Computed values

CuMnP$_{2}$S$_{6}$ (C2)
functional: r2SCAN+rVV10
phonon contribution to the Helmholtz free energy (T = 50 K): 46 meV/atom
phonon contribution to the Helmholtz free energy (T = 100 K): 43 meV/atom
phonon contribution to the Helmholtz free energy (T = 200 K): 27 meV/atom
phonon contribution to the Helmholtz free energy (T = 298 K): 3 meV/atom
phonon contribution to the Helmholtz free energy (T = 600 K): -113 meV/atom
phonon contribution to the Helmholtz free energy (T = 1000 K): -324 meV/atom

Na$_{2}$S$_{2}$O$_{8}$ (sodium persulfate) (P$\bar{1}$), positive charge carriers (holes)
functional: r2SCAN with spin–orbit coupling
remark: The holes are so heavy that they may hop rather than move in bands, which the calculation assumes
maximum PF/τ at room temperature: 7.8 ×10¹⁰ W/(m K² s)
maximum PF/τ at 600 K: 8.1 ×10¹⁰ W/(m K² s)
maximum PF/τ at 900 K: 8.0 ×10¹⁰ W/(m K² s)

Al$_{4}$As$_{4}$BSb (I$\bar{4}$m2)
functional: HSE06 hybrid DFT
lowest zone-center optical phonon frequency (negative if imaginary): 60.75 1/cm

ordered LiGaSe$_{0.5}$S$_{1.5}$ (C2)
functional: AM05
remark: doubtful: it includes the strain energy of another functional's geometry
formation enthalpy: -0.96 eV/atom